crystal	symmetry	case	theory	remark	result
Cs2OsWO8	I-42m, tetragonal	gap: own, wavelength: 589, thickness: 500	r2SCAN with independent particles and r2SCAN's gap	-	ion-clamped dielectric constant within the independent-particle approximation (IPA) 3.99
Na2Be2GeSe	Pmm2	-	r2SCAN+rVV10	-	density 3.06 g/cm³; formation energy ΔEcp relative to the most competing phases 291 meV atom⁻¹; atomisation energy per atom 3.14 eV atom⁻¹; density of states at the Fermi level 0.15 per eV per atom
Li2PbCl6	P-31c, trigonal	-	r2SCAN+rVV10	-	V/N 22.4 Å³/atom
LiYS2	R-3m, rhombohedral	-	r2SCAN with independent particles and HSE06's gap, where absorption reaches 1 per μm	by direct transitions alone, 1.11 eV above the indirect gap	optical absorption edge taken at α = 1 μm⁻¹ 4.01 eV